DFT results

## tetragonal W2ZnSi3 in P4mm
mBEEF results
unit cell volume: 81.52 Å³
number of formula units Z: 1
volume per atom: 13.59 Å³

## monoclinic Tl2ZrI4Br2 in C2/m
r²SCAN+rVV10 results
unit cell volume: 659.9 Å³
number of formula units Z: 2

## orthorhombic HfSn2 in Cmcm
AM05 results
unit cell volume: 264.4 Å³
number of atoms in the cell: 12

## Au6GaGe in P-1
r²SCAN results
unit cell volume (8 atoms): 148.2 Å³

## monoclinic Ag3Pd5 in Cm
r²SCAN results
unit cell volume: 251.7 Å³
number of formula units Z: 2

## cubic PdAl2 in Fm-3m
LDA results
unit cell volume (12 atoms): 199.2 Å³

## rhombohedral NiSnF6 in R-3
r²SCAN results
unit cell volume (hexagonal axes): 308.9 Å³
number of formula units Z: 3

## hexagonal SrPdZn4 in P-6m2
r²SCAN results
unit cell volume (Z = 1): 109.8 Å³
volume per atom: 18.30 Å³

## monoclinic RbTlFeCrVO5(PO4) in C2/m
r²SCAN+U results
unit cell volume (60 atoms): 871.2 Å³
volume per atom: 14.52 Å³

## tetragonal SrPbTi2O6 in I-42m
GGA-PBEsol results
unit cell volume (20 atoms): 238.7 Å³
volume per atom: 11.93 Å³

## trigonal LiMnAlF6 in P-31c
r²SCAN+U results
unit cell volume: 190.8 Å³
number of atoms in the cell: 18

## tetragonal Ta2W2Mo in I4mm
r²SCAN+SOC results
unit cell volume: 165.4 Å³
number of atoms in the cell: 10